First-principles data

formula; symmetry; theory; remark; result
monoclinic Sr2Ag2Ge; No. 15; r2SCAN; -; "cell volume V 515.9 Å³; number of atoms in the cell 20; volume per atom 25.80 Å³"
tetragonal V2Co3Sn2; No. 115; r2SCAN; -; "unit cell volume 101.6 Å³; number of formula units Z 1; volume per atom 14.52 Å³"
tetragonal Y2BiC2; No. 139; WC; -; "conventional cell volume 200.2 Å³; number of atoms in the cell 10"
Al7InN8; Cmmm; PBE; -; "conventional cell volume 290.2 Å³; number of atoms in the cell 32"
triclinic PtGe3S4Se2Te2; No. 1; PET-OMat-S+D3(BJ) (machine-learned potential); -; "cell volume 258.8 Å³; number of formula units Z 1"
BaAl2SnO6; R-3; PBEsol; -; "cell volume (hexagonal axes) 425.0 Å³; number of formula units Z 3"
hexagonal Sc4InGaN2; No. 187; r2SCAN; -; unit-cell volume (8 atoms) 131.5 Å³
hexagonal Ge; No. 194; SCAN; -; "unit cell volume 73.71 Å³; number of atoms in the cell 4; volume per atom 18.43 Å³"
VGaO2; R-3m; MACE-MPA-0 (machine-learned potential); doubtful: it relaxed to a cell whose proportions differ from the given one's by over 8%; "cell volume V (hexagonal axes) 151.7 Å³; number of formula units Z 3"
tetragonal Na3NbO8; No. 121; r2SCAN; -; "unit-cell volume 293.0 Å³; number of formula units Z 2"
hexagonal Mn2N; No. 194; LDA; -; unit-cell volume (Z = 2) 49.64 Å³
B2 PdAl; -; PBEsol; -; unit cell volume (Z = 1) 28.16 Å³
monoclinic Y6GaTe5; No. 12; r2SCAN; -; unit cell volume (24 atoms) 697.4 Å³
Y3Sc2GaN6; P3m1; MACE-MPA-0 (machine-learned potential); -; "unit cell volume 153.8 Å³; number of formula units Z 1"
tetragonal Cd3S2Te; No. 139; r2SCAN+rVV10; -; "unit cell volume 272.8 Å³; number of atoms in the cell 12"
In4AlP4As; Imm2; PBE; -; "unit cell volume 515.2 Å³; number of atoms in the cell 20"
rhombohedral Ag7Mo4O16; No. 166; r2SCAN; -; "volume of the conventional unit cell (hexagonal axes) 1181 Å³; number of formula units Z 3"
orthorhombic Tl2SnTe3; No. 62; r2SCAN+rVV10; -; "volume of the conventional unit cell 1624 Å³; number of atoms in the cell 48"
K2PdF6; Fm-3m; LDA; -; cell volume (Z = 4) 485.4 Å³
SrB6; Pm-3m; LDA; -; "cell volume V 70.91 Å³; number of atoms in the cell 7"
cubic Al3In; No. 221; r2SCAN; -; "unit cell volume 73.68 Å³; number of formula units Z 1; volume per atom 18.42 Å³"
orthorhombic C12H12CdO6; No. 20; r2SCAN+rVV10; -; "cell volume 1178 Å³; number of formula units Z 4"
rhombohedral Al7P5Sb2; No. 160; r2SCAN; -; unit cell volume (hexagonal axes, Z = 3) 960.3 Å³
orthorhombic ScGeSbTe4; No. 22; SevenNet-0 (machine-learned potential); -; "cell volume V 869.8 Å³; number of formula units Z 4"
HfAgGe2; P4/nmm; PET-OMAD-S (machine-learned potential); -; conventional cell volume (Z = 2) 138.4 Å³
millerite (NiS); -; optB86b-vdW; -; unit-cell volume (hexagonal axes, 18 atoms) 245.3 Å³
monoclinic C4H8N12O6; No. 14; r2SCAN+rVV10; -; unit cell volume (60 atoms) 560.4 Å³
half-Heusler HfNiSn; F-43m; PBE0; -; "conventional cell volume 223.9 Å³; number of atoms in the cell 12"
orthorhombic KBiTi2O6; No. 25; SevenNet-l3i5 (machine-learned potential); doubtful: it relaxed to a cell whose proportions differ from the given one's by over 8%; "unit cell volume 139.5 Å³; number of atoms in the cell 10"
rhombohedral Bi3Mg2Sb3O14; No. 166; r2SCAN; -; cell volume (hexagonal axes, Z = 3) 840.8 Å³
Mo6PtAl; Pm-3; PBEsol; -; "conventional cell volume (Z = 1) 120.7 Å³; volume per atom 15.08 Å³"
Zn2SSe; P3m1; r2SCAN; -; "cell volume 337.8 Å³; number of atoms in the cell 16; volume per atom 21.11 Å³"